Simulation summary

## B2Co2Hf (I4/mmm), (103) face, spin-paired calculation
r2SCAN results
work function Φ: 4.37 eV

## Cu2GeSe3 (Cc), (110) surface, ending in Cu over Se and Cu
r2SCAN results
work function Φ: 4.01 eV

## Al4BaSi2Zn (P4/mmm), (001) face
r2SCAN results
work function Φ: 1.40 eV

## L21 Ni2SnTi, (110) face, d_slab = 4.3 Å
N12 results
work function Φ: 4.08 eV

## Cu2HgO4Si (Pmn21), (100) face
r2SCAN results
work function Φ: 5.63 eV

## CoIrTa (P63/mmc), (10-10) face, d_slab = 7.3 Å
N12 results
work function Φ: 3.46 eV

## Sn3Y5 (P63/mcm), (10-10) face, top layer Y, then Y and Sn
r2SCAN results
work function Φ: 2.86 eV

## manganese mononitride (MnN) (I4/m), (110) face, d_slab = 5.3 Å
LDA results
work function Φ: 5.55 eV

## SrMgPdGe2 (I-4m2), (100) surface, 8.6 Å film
HSE06 results
work function Φ: 3.41 eV

## NbRh (P4/mmm), (101) face
r2SCAN results
work function Φ: 4.53 eV

## Cr4Si5Zr2 (Ibam), (110) face, top layer Si, then Si
r2SCAN results
work function Φ: 5.05 eV

## Mo2Zn9Ga3 (P-3m1), (01-11) surface
r2SCAN results
work function Φ: 4.22 eV